Simulation summary

rhombohedral tricalcium silicate by DFT (r2SCAN) → maximum squared thickness-shear coupling factor 0.2 %, maximum effective transverse piezoelectric coefficient e31,f 0.26 C m⁻², maximum harvesting FOM (e31,f)²/(ε_0ε_r) 0.5 GPa
In2SbP (I-42d) by r2SCAN+rVV10 and r2SCAN → maximum squared thickness-shear coupling factor 0.1 %, maximum effective transverse piezoelectric coefficient e31,f 0.09 C m⁻², maximum harvesting FOM (e31,f)²/(ε_0ε_r) 0.1 GPa
BaGeSi3O9 (P-6c2) by DFT (r2SCAN) → maximum squared thickness-shear coupling factor 0.1 %, maximum effective transverse piezoelectric coefficient e31,f 0.08 C m⁻², maximum harvesting FOM (e31,f)²/(ε_0ε_r) 0.1 GPa